compound; symmetry; case; functional; adsorption energy of N by RPBE [eV]
Y₂Mg₂Si₂Te; R3m; (112̄0)-oriented surface; RPBE; -0.77
rock-salt HfC; Fm3̄m; (100)-oriented surface; RPBE; 0.19